DFT results

At the r2SCAN meta-GGA level, a (1 -1 2)-oriented Ni5Pt6 surface (P1, #1) (outermost layer Ni5Pt6, subsurface Ni5Pt6) shows a mean surface energy of 1.72 J/m² and a mean tensile surface stress averaged over directions of 3.2 N/m.
At the r2SCAN+rVV10 level, a (0 0 1)-oriented Ca4Sb2S surface (I-42d, #122) (outermost layer half a plane of S, subsurface 2 Ca) shows a mean surface energy of 0.76 J/m², an empty surface states below conduction bottom of 0.65 eV and a mean tensile surface stress averaged over directions of 0.1 N/m.
According to r2SCAN meta-GGA, a (0 1 1)-oriented Ba2Cu3O5 surface (Immm, #71) (outermost layer half a plane of Ba, subsurface O) has a mean surface energy of 0.90 J/m² and a mean tensile surface stress averaged over directions of 1.1 N/m.
According to r2SCAN meta-GGA, a (11-21)-oriented YIr3Ga2 surface (P6/mmm, #191) (outermost layer YIr2Ga2, subsurface Ir and, on the other side, outermost layer Ir, subsurface YIr2Ga2) has a mean surface energy of 1.70 J/m² and a mean tensile surface stress averaged over directions of 1.9 N/m.
According to r2SCAN meta-GGA, the (001) surface of Sc2Mg2Ag2AuZn (P-4m2) (ending in AgAu over ScMg and, on the other side, ending in ScMg over AgZn) has a mean surface energy of 1.41 J/m² and a mean tensile surface stress averaged over directions of 1.3 N/m.
At the r2SCAN meta-GGA level, a (0 0 1)-oriented Pt2CuAl surface (P4/mmm, #123) (outermost layer CuAl, subsurface 2 Pt and, on the other side, outermost layer 2 Pt, subsurface CuAl) shows a mean surface energy of 2.25 J/m² and a mean tensile surface stress averaged over directions of 1.9 N/m.
At the r2SCAN meta-GGA level, a (1 0 0)-oriented B2 YCd surface (outermost layer Y, subsurface Cd and, on the other side, outermost layer Cd, subsurface Y) shows a mean surface energy of 1.25 J/m² and a mean tensile surface stress averaged over directions of 1.1 N/m.
According to r2SCAN meta-GGA, the (110) surface of Ba2Lu2O5 (Ima2) (ending in half a plane of Lu over BaO) has a mean surface energy of 1.06 J/m², an empty surface states below conduction bottom of 1.01 eV and a mean tensile surface stress averaged over directions of 0.3 N/m.
At the r2SCAN meta-GGA level, a (1 1 -1)-oriented LuBiO3 surface (C2/c, #15) (outermost layer O, subsurface BiO2 and, on the other side, outermost layer O, subsurface BiO) shows a mean surface energy of 1.04 J/m², a filled surface states above valence top of 0.65 eV and a mean tensile surface stress averaged over directions of -0.4 N/m.
At the r2SCAN meta-GGA level, a (1 0 1)-oriented PrRhGe3 surface (I4mm, #107) (outermost layer Pr, subsurface Ge and, on the other side, outermost layer Ge, subsurface Ge and Rh) shows a mean surface energy of 1.15 J/m² and a mean tensile surface stress averaged over directions of 1.5 N/m.
At the r2SCAN meta-GGA level, a (1 1 -1)-oriented Cu2Al2TeS3 surface (C2, #5) (outermost layer Cu, subsurface 2 S and, on the other side, outermost layer CuAlTeS, subsurface Al) shows a mean surface energy of 0.48 J/m², a filled surface states above valence top of 0.18 eV and a mean tensile surface stress averaged over directions of 0.4 N/m.
At the r2SCAN meta-GGA level, the (112) surface of LaPtGa2Al (Imm2) (ending in Pt over LaGaAl and, on the other side, ending in Ga over LaGaAl) shows a mean surface energy of 1.19 J/m² and a mean tensile surface stress averaged over directions of 1.1 N/m.
According to r2SCAN meta-GGA, the (110) surface of Gd5Au2Sb (I4/mcm) (ending in Gd2Sb2 over 2 Gd and, on the other side, ending in 2 Gd over Au) has a mean surface energy of 1.10 J/m² and a mean tensile surface stress averaged over directions of 1.5 N/m.
At the r2SCAN meta-GGA level, a (0001)-oriented covellite copper(II) sulphide surface (outermost layer Cu, subsurface S and, on the other side, outermost layer CuS, subsurface Cu) shows a mean surface energy of 0.46 J/m² and a mean tensile surface stress averaged over directions of -0.3 N/m.
At the r2SCAN meta-GGA level, a (0 0 1)-oriented La2NiRh2 surface (Cmce, #64) (outermost layer Ni, subsurface La and, on the other side, outermost layer La, subsurface 2 Rh) shows a mean surface energy of 1.30 J/m² and a mean tensile surface stress averaged over directions of 1.6 N/m.
According to r2SCAN meta-GGA, a (1 0 1)-oriented UIrSi3 surface (I4mm, #107) (outermost layer Si, subsurface Si and Ir and, on the other side, outermost layer U, subsurface Si) has a mean surface energy of 1.52 J/m² and a mean tensile surface stress averaged over directions of 1.5 N/m.